Computed values

## InAl3P3As in P3m1, on the lattice of InAl3P3Sb
HSE06 results
calculated lowest direct band-gap energy E_dir: 2.179 eV

## MgCN2 in R-3m, -2% uniaxial strain along [11-20]
GLLB-SC results
calculated lowest direct band-gap energy E_dir: 7.123 eV

## AuSiAs in R3m, no. 160
PBEsol results
calculated lowest direct band-gap energy E_dir: 1.153 eV

## 2H-NiBaO3 in P63/mmc, no. 194, +2% biaxial strain parallel to (11-20), zero out-of-plane strain
TPSSh results
calculated lowest direct band-gap energy E_dir: 2.654 eV

## Zn3Hg2MgTe6 in P3m1, no. 156
HSE12s results
calculated lowest direct band-gap energy E_dir: 1.219 eV

## SnAl2CdO6 in P-3m1, no. 164
HSE06 results
calculated lowest direct band-gap energy E_dir: 0.401 eV

## Mg2Hg2Se3Te in P-4m2, no. 115, -0.8% biaxial strain parallel to (100)
r²SCANh results
calculated lowest direct band-gap energy E_dir: 1.066 eV

## AgLi3Cl4 in R3m, no. 160
HSE06 results
calculated lowest direct band-gap energy E_dir: 4.217 eV

## AgScGeO4 in I-4, on the lattice of AgAlGeO4
PBEsol results
calculated lowest direct band-gap energy E_dir: 2.150 eV

## SnSi2 in I-4m2, no. 119, +1% biaxial strain parallel to (001)
HSE06 results
calculated lowest direct band-gap energy E_dir: 0.842 eV

## C6H7NS3 in P21/m, no. 11
HSE06+D3 results
calculated lowest direct band-gap energy E_dir: 2.515 eV

## BSe in R-3m, no. 166, at the lattice parameters of BS
HSE06+D3(BJ) results
calculated lowest direct band-gap energy E_dir: 4.439 eV

## GeSi5N8 in F-43m, no. 216, at p = 4 GPa
GW (G₀W₀@r²SCAN) results
calculated lowest direct band-gap energy E_dir: 5.226 eV

## MgAsSe2Br in C2/m
HSE06 results
calculated lowest direct band-gap energy E_dir: 1.917 eV

## cubic CaF2, under uniaxial strain of -0.75% in the [111] direction
evGW0@r²SCAN results
calculated lowest direct band-gap energy E_dir: 11.59 eV
lab value: unstrained CaF2 (fluorite, Fm-3m): smallest direct gap = 11.7 eV (single crystal, Γ15-Γ1 interband transition, above exciton peak, reflection spectra)

## Na3Ba3Sb2Bi in P-62m, no. 189, +1.2% shear deformation between [11-20] and [0001]
HSE06 results
calculated lowest direct band-gap energy E_dir: 1.256 eV
hole effective mass (harmonic mean over directions): 0.268 m0
E_strain: 0.382 meV atom⁻¹
shearing stress: 0.279 GPa

## SnCeBa2O6 in Fm-3m, no. 225
HSE06 results
calculated lowest direct band-gap energy E_dir: 4.449 eV

## Sn3S2Se4 in C2/m, no. 12, two-dimensional structure, N = 2 layers
r²SCAN+D3(BJ) results
calculated lowest direct band-gap energy E_dir: 1.146 eV

## BiAsSb2S3Te3 in Pm, no. 6, at the lattice parameters of ScBiSb2S3Te3
MN12-SX results
calculated lowest direct band-gap energy E_dir: 0.354 eV
median ħω of optical transitions: 2.607 eV

## RbKH2F4 in I422, no. 97, at p = 2 GPa
HSE06 results
calculated lowest direct band-gap energy E_dir: 9.299 eV

## Al2In3PSb4 in Cm, no. 8, +1.5% shear deformation between [010] and [001]
HSE06 results
calculated lowest direct band-gap energy E_dir: 0.823 eV
E_strain: 0.552 meV atom⁻¹
shearing stress: 0.388 GPa

## Ga2Li2SiS6 in Cc, no. 9
HSE06 results
calculated lowest direct band-gap energy E_dir: 3.659 eV
hole effective mass (harmonic mean over directions): 0.907 m0

## SrAlInSnO6 in R3, -2% biaxial strain in the (11-20) plane
RS-DDH results
calculated lowest direct band-gap energy E_dir: 5.894 eV

## SnPt3S4Se4 in P3m1, at 1 GPa
r²SCAN+D3(BJ) results
remark: doubtful: the gap is so narrow that the bands may be crossed or inverted
calculated lowest direct band-gap energy E_dir: 0.854 eV

## Sn4S2SeTe in R3m, no. 160
HSE06 results
calculated lowest direct band-gap energy E_dir: 0.360 eV

## MoWS3Se in C2/m, no. 12, two-dimensional structure, N = 2 layers
HSEsol results
calculated lowest direct band-gap energy E_dir: 1.981 eV
hole effective mass (harmonic mean over directions): 1.161 m0

## orthorhombic CsPbBr3 in Pnma
HSE06@PBE results
calculated lowest direct band-gap energy E_dir: 3.792 eV

## PdNa2F6 in P-3m1, no. 164
PBEsol results
calculated lowest direct band-gap energy E_dir: 1.954 eV

## SnS2 in Fd-3m, no. 227, at p = 3 GPa
HSE06 results
calculated lowest direct band-gap energy E_dir: 2.219 eV
hole effective mass (harmonic mean over directions): 0.725 m0
lab value: SnS2 (CdI2 type (C6), P-3m1) at ambient pressure: smallest direct gap = 2.88 eV (direct transition, optical absorption)

## BeLiNaGeSe4 in I-4, no. 82, +1% strain along [001], no Poisson relaxation
SCAN0 results
calculated lowest direct band-gap energy E_dir: 4.315 eV

## B3AlP3Sb in Cm
DD-r²SCANH results
calculated lowest direct band-gap energy E_dir: 1.082 eV

## Al2Bi2BaO7 in R32, no. 155, +1.5% biaxial strain parallel to (0001)
r²SCAN+rVV10 results
calculated lowest direct band-gap energy E_dir: 3.943 eV